Simulation summary

At the r²SCAN level, a LaCo2Ge2(105) slab (I4/mmm, No. 139) shows a surface energy per unit area of 1.23 J/m2.
At the PET-OMAD, Reuss's bound at 300 K, on a structure that the potential relaxed and DFT didn't level, MAX-phase Ti2GeC shows a bulk modulus K of 149 GPa. In the lab, it shows a bulk modulus of 211 GPa (298 K, compression).
At the HSE06 level, Au on a lattice site in cubic diamond (carbon) shows a charge-state transition level (−/2−) under the CBM of 0.66 eV.
According to HSE06, C4H10N4O2 (P21/c, No. 14) has a computed smallest direct band-gap energy Eg,dir of 5.88 eV and a bandgap calculated with spin–orbit coupling (SOC) of 5.76 eV.
According to r²SCAN, Zr12Ti3CrRu8O4 (R-3m, No. 166) has an elastic shear modulus of 83 GPa and an elastic modulus of 219 GPa.
At the r²SCAN+rVV10 level, Tl2CeBr6 (R-3) shows a main component Vzz of the EFG tensor at Tl of 5.07 ×10²¹ V/m², an asymmetry parameter η of the Tl EFG tensor of 0.00, a main component Vzz of the EFG tensor at Ce of 4.89 ×10²¹ V/m², an asymmetry parameter η of the Ce EFG tensor of 0.00, a main component Vzz of the EFG tensor at Br of 3.65 ×10²¹ V/m² and an asymmetry parameter η of the Br EFG tensor of 0.28.
According to r²SCAN with HSE06 band edges, a F interstitial defect in 4H-silicon carbide (defect formation energy minimized over growth conditions) has a midgap formation energy of 5.17 eV.
At the r²SCAN level, La6NiAu2N (P21/c) shows a mean atoms-in-molecules (AIM) basin volume for La of 26.6 Å3, a mean atoms-in-molecules (AIM) basin volume for Ni of 25.6 Å3, a mean atoms-in-molecules (AIM) basin volume for Au of 37.6 Å3 and a mean atoms-in-molecules (AIM) basin volume for N of 15.8 Å3.
According to r²SCAN+rVV10, Y3Te2S (P-3m1, No. 164) has a N_4d(EF) of Y in states/(eV·Y atom) of 1.15, a N_5s(EF) of Te in states/(eV·Te atom) of 0.009, a N_5p(EF) of Te in states/(eV·Te atom) of 0.12 and a N_3p(EF) of S in states/(eV·S atom) of 0.066.
At the r²SCAN level, a neutral Y monovacancy (site 3 of 3) in Y5S6 (C2/m, No. 12) (33-atom supercell, S-rich conditions) shows a formation energy of -3.11 eV.
According to a model fitted to full electron-phonon transport (PBEsol, on bands fitted to HSE06's), CsErSe2 (R-3m, No. 166) has a maximum p-type power factor (direction-averaged, from a model fitted to full matrix elements) of 4.8 μW/(cm K²).
According to HSE06, C2H8Co2O8P2 (P21/c, No. 14) has a computed smallest direct band-gap energy Eg,dir of 4.72 eV.
At the r²SCAN level, Co3Ni12Rh (P4/mmm, No. 123) shows a Co–Ni nearest-neighbor distance of 2.45 angstrom, a nearest-neighbour Ni–Ni distance of 2.45 angstrom and a Ni–Rh nearest-neighbor distance of 2.51 angstrom.
At the r²SCAN level, NiMnS4 (Imma, No. 74) shows a largest spin magnetic moment in an atom-centered sphere of 2.94 μ_B and an energy of the lowest competing magnetic order relative to the lowest altermagnetic order of -61 meV per magnetic atom.
According to r²SCAN with HSE06 band edges, La on Ba's site in Ba3Lu4O9 (R32) (site 3a at 0 0 0) (remark: The perfect crystal gains by a distortion that a defect or a carrier set off in another calculation, so it is probably unstable at 0 K, and these numbers are for the undistorted form) has a zero-phonon line energy E_ZPL for capture of a hole by the defect with charge 0 of 4.19 eV, a relaxation energy for hole capture in charge state 0 of 0.55 eV, a mean energy of the phonons coupled to hole capture by a centre of charge 0 of 45 meV, a Huang–Rhys factor (lower bound) for hole capture in the 0 charge state of 12.4, a classical energy barrier for hole capture by multiphonon emission at charge 0 of 6.01 eV and a vertical emission energy for radiative hole capture by the 0 state of 3.64 eV.
At the r²SCAN+rVV10 with HSE06 band edges level, a Hf substitutional on Ge in ordered GeSe0.75S0.25 (P-1, No. 2) (2i site at (0.24, 0.62, 0.62)) (remark: further charges may be stable) shows a zero-phonon line energy E_ZPL for capture of a hole by the defect with charge +1 of 0.73 eV, a relaxation energy for hole capture in charge state +1 of 0.16 eV, a mean energy of the phonons coupled to hole capture by a centre of charge +1 of 28 meV, a classical energy barrier for hole capture by multiphonon emission at charge +1 of 0.49 eV, a vertical emission energy for radiative hole capture by the +1 state of 0.57 eV and a FWHM at room temperature of the luminescence from hole capture by a centre of charge +1 of 0.23 eV.